Compound & Symmetry & Theory & F$_{vib}$ including zero-point energy at 50 K [meV atom⁻¹] & F$_{vib}$ including zero-point energy at 100 K [meV atom⁻¹] & F$_{vib}$ including zero-point energy at 200 K [meV atom⁻¹] & F$_{vib}$ including zero-point energy at 298 K [meV atom⁻¹] & F$_{vib}$ including zero-point energy at 600 K [meV atom⁻¹] & F$_{vib}$ including zero-point energy at 1000 K [meV atom⁻¹] \\
\hline
orthorhombic K$_2$CdAu$_4$S$_4$ & Ibam & r²SCAN & 25 & 18 & -11 & -50 & -213 & -489 \\
tetragonal Zr$_2$Cu & - & r²SCAN & 24 & 19 & -4 & -38 & -188 & -446 \\
monoclinic BiAlS$_3$ & P2$_1$/c & r2SCAN+rVV10 & 40 & 36 & 19 & -7 & -130 & -352 \\
Sr3NiIrO6 & R-3c & r2SCAN+U & 52 & 50 & 37 & 16 & -87 & -281 \\
orthorhombic CuAlTeS & I2$_1$2$_1$2$_1$ & r²SCAN & 36 & 32 & 13 & -16 & -147 & -380 \\
half-Heusler MgAuSn & - & r²SCAN & 24 & 19 & -5 & -40 & -192 & -454 \\
tetragonal RbZn$_4$P$_3$ & P4/mmm & r²SCAN & 30 & 25 & 3 & -30 & -172 & -420 \\
tetragonal Ra$_3$TiS$_5$ & I4/mcm & r2SCAN+rVV10 & 29 & 23 & -1 & -36 & -186 & -443 \\
tetragonal C$_4$H$_6$FN$_3$Zn & I-42d & r2SCAN+rVV10 & 197 & 195 & 190 & 180 & 128 & 22 \\
double perovskite Ba$_2$YSbO$_6$ & - & r²SCAN & 55 & 52 & 39 & 17 & -87 & -282 \\
orthorhombic HfNiSi & Pnma & r²SCAN & 42 & 39 & 25 & 2 & -112 & -322 \\
monoclinic Ba$_5$LaO$_6$ & C2/m & r²SCAN & 32 & 28 & 8 & -22 & -157 & -394 \\